Simulation summary

cubic CsPbF3 / DFT-r2SCAN / valence-band-edge weight projected onto lead s orbitals 40 %